Calculated properties

Crystal & Space group & Case & Functional & Remark & Result \\
\hline
tetragonal Ge2 Si1 & I4/mmm, no. 139 & 2D form, 3 monolayers & rev-vdW-DF2 & - & energy of cleavage 0.8 J m-2 \\
tetragonal ordered Ba0.5Ca0.5SnO3 & P4/mmm, no. 123 & -2.4% isotropic strain within the (001) plane & LDA & doubtful & strain energy E_s 19.86 meV/atom \\